Calculated properties

r2SCAN meta-GGA run on Be₂GeSiP₄ (I-4) finished: crystal density = 2.95 g cm⁻³, energy above the lowest-energy combination of other phases = 0 meV atom⁻¹, cohesive energy per atom = 4.11 eV per atom
r2SCAN+U run on Mg₃NiO₄ (Pm-3m) finished: volume per atom = 9.3 A^3/atom
r2SCAN meta-GGA run on Rb₃GaO₃ (C2/m) finished: r²SCAN bandgap excluding SOC = 3.15 eV
HSE06 hybrid DFT run on Y₂Te₃ (Fddd) finished: calculated electronic band gap = 1.17 eV
r2SCAN meta-GGA run on CsBaCa₂SiAs (P4/nmm) finished: calculated electronic band gap = 0.46 eV
r2SCAN meta-GGA run on K₃Mn₂O₈ (R-3m) finished: total magnetic moment per atom = 0.08 μB/atom
r2SCAN+rVV10 run on NaEu2Se3 (Immm) finished: closest Eu–Se contact distance = 2.96 angstrom, closest Na–Se contact distance = 2.98 angstrom
GGA-PBEsol run on ZrTa3C4 (Pm-3m) finished: N(E) within ~0.2 eV of EF = 0.285 states/eV per atom
r2SCAN with HSE06's shift run on a-Ge₀.₃₇Te₀.₂₅S₀.₃₈ (remark: a learned potential made the glass; this method failed a lab check: Tauc gap, between like materials) finished: calculated E_Tauc = 0.845 eV
r2SCAN meta-GGA run on Pr₃Zn₁₁ (Immm) finished: high-energy cut-off of the phonon spectrum = 28 meV
r2SCAN+rVV10 run on CuC₃N₂H₄Cl₃ (P-1) finished: number of 1s electrons per hydrogen atom in filled states = 0.6, occupied H 1s band centre relative to the VBM = -7.91 eV, number of 3p electrons per chlorine atom in filled states = 5.6, occupied Cl 3p band centre relative to the VBM = -2.09 eV
r2SCAN with HSE06 band edges run on NaSi (C2/c), substitutional Sb impurity at the Si site (SbSi), 8f lattice site located at 0.06, 0.2, 0.69 finished: number of singly occupied orbitals in the +1 charge state = 0.00, number of singly occupied orbitals in the 0 charge state = 1, number of singly occupied orbitals in the -1 charge state = 0.00
r2SCAN meta-GGA run on LiLa2CuO2Te2 (P-4m2) finished: conduction-band effective mass = 1.00 mₑ
optPBE-vdW run on Sn₃Pt₂S₈Se₂ (P3m1) finished: conduction-band effective mass = 0.50 mₑ
r2SCAN+rVV10 and r2SCAN run on Na₂Se₂ (P6₃/mmc) finished: ν of the strongest IR band = 191 1/cm, IIR of the strongest band = 146 km/mol, total infrared absorption intensity = 380 km/mol, highest longitudinal-optic (LO) polar mode frequency = 222 1/cm
r2SCAN meta-GGA run on Sc3Cu2Ga9 (Immm) finished: number of 3d electrons per scandium atom in filled states = 1.9, occupied Sc 3d band center relative to the Fermi level = -2.00 eV, number of 3d electrons per copper atom in filled states = 9.7, occupied Cu 3d band center relative to the Fermi level = -3.93 eV, number of 4s electrons per gallium atom in filled states = 1.0, occupied Ga 4s band center relative to the Fermi level = -7.30 eV
PET-OMat-S+D3(BJ) (machine-learned potential) run on InGa₃N₄ (P-4m2), [100] axis strained uniaxially by +1.5% finished: volume per atom = 12.6 A^3/atom
r2SCAN meta-GGA run on TiIrPtZn (I-4m2) finished: average imaginary part of the interband relative permittivity (800–2500 nm) = 13
r2SCAN+rVV10 run on a-Na₀.₃₄Al₀.₃₁Si₀.₂Mg₀.₁₅O₁.₁₈₅ (remark: a learned potential made the glass) finished: volumetric mass density = 2.58 g cm⁻³
r2SCAN meta-GGA run on Co₇Pt (Fm-3m) finished: volume per atom = 11.6 A^3/atom
r2SCAN meta-GGA run on Li₃SrCuS₃ (R3m) finished: shear elastic modulus = 38 GPa, Young's modulus E = 92 GPa
r2SCAN meta-GGA run on Y2Pt4SnSi3 (P-4m2) finished: volume per atom = 18.2 A^3/atom
r2SCAN and r2SCAN+rVV10 run on Hg₃AsSe₄Br (P6₃mc) finished: high-frequency dielectric constant = 8.33, ionic part of the relative permittivity = 8.63, real part of the refractive index = 2.89, birefringence Δn = 0.589, reflectance in the transparent region below the gap = 0.236, αel = 41.8 Å³ per formula unit
r2SCAN meta-GGA run on Mg₈AgZn₂ (C2/m) finished: ε″ (interband, 3 eV) = 5.1, ε″ (interband, 5 eV) = 1.0